{"formula": "V2MoGe6", "sg": "C222", "case": "(001) surface, 6.6 Å film", "xc": "LDA+SOC", "remark": "doubtful: it includes the strain energy of another functional's geometry", "surface energy [J/m2]": 1.86}
{"formula": "tetragonal Na3GaI4", "sg": "I4/mmm", "case": "(100) facet, 9.6 Å thick", "xc": "HSE12", "remark": "doubtful: it includes the strain energy of another functional's geometry", "surface energy [J/m2]": 0.09}
{"formula": "trigonal Mn3Ni2Cu", "sg": "P-3m1", "case": "(10-12) facet", "xc": "r2SCAN meta-GGA", "surface energy [J/m2]": 1.78}
{"formula": "hexagonal Zr5Sn3", "sg": "P63/mcm", "case": "(10-12) facet", "xc": "DFT-LDA", "surface energy [J/m2]": 1.75}
{"formula": "rhombohedral Y3Rh4Hg", "sg": "R-3m", "case": "(01-15) facet", "xc": "r2SCAN meta-GGA", "surface energy [J/m2]": 1.51}
{"formula": "orthorhombic Rh2PdSi", "sg": "Pnma", "case": "(110) facet", "xc": "r2SCAN meta-GGA", "remark": "perhaps lowered by a distortion", "surface energy [J/m2]": 1.94}
{"formula": "rhombohedral La3Cu3BiAs3", "sg": "R3c", "case": "(21-31) facet", "xc": "r2SCAN meta-GGA", "surface energy [J/m2]": 0.91}
{"formula": "Y3CuAl3Si2", "sg": "P-62m", "case": "(10-10) surface, 11.9 Å film", "xc": "HISS", "remark": "doubtful: it includes the strain energy of another functional's geometry", "surface energy [J/m2]": 1.29}